First-principles data

r²SCAN gives BaRhPt2In4 in R-3m a DOS at EF with SOC of 0.51 per eV per atom.
r²SCAN predicts that La2AgAu3 in Fmmm has a DOS at EF with SOC of 0.67 per eV per atom.
r2SCAN+rVV10 gives PdGeTe₄ in Cmc2₁ a DOS at EF with SOC of 0.31 per eV per atom.
r²SCAN gives La₂Ir₄AuSb₃ in P-4m2 a DOS at EF with SOC of 0.36 per eV per atom.
r²SCAN predicts that Rb₁₀Au₄Se in R-3m has a DOS at EF with SOC of 0.64 per eV per atom.
r²SCAN predicts that U₂SbN₂ in I4/mmm has a DOS at EF with SOC of 0.67 per eV per atom.
r²SCAN predicts that Pd₈Au₂In in C2/m has a DOS at EF with SOC of 0.78 per eV per atom.
r²SCAN gives YNi₂Ir₃ in P6/mmm a DOS at EF with SOC of 0.78 per eV per atom and a cohesive energy including spin-orbit coupling of 5.85 eV/atom.
r²SCAN gives Zr₂Au in C2/m a DOS at EF with SOC of 0.48 per eV per atom.
r2SCAN+rVV10 predicts that LaHfSb in I4/mmm has a DOS at EF with SOC of 0.75 per eV per atom.
r²SCAN predicts that Pd₆BiSb in P4/mmm has a DOS at EF with SOC of 0.79 per eV per atom.
r²SCAN predicts that MgHf₂Zr in P4mm has a DOS at EF with SOC of 0.96 per eV per atom and a cohesive energy including spin-orbit coupling of 4.81 eV/atom.